| Compound | Space group | Method | ⟨V_Bader⟩(K) [Å^3] | ⟨V_Bader⟩(Pu) [Å^3] | ⟨V_Bader⟩(F) [Å^3] |
|---|---|---|---|---|---|
| F9 K5 Pu1 | Cmc21, orthorhombic | r²SCAN+U | 18.9 | 14.8 | 15.8 |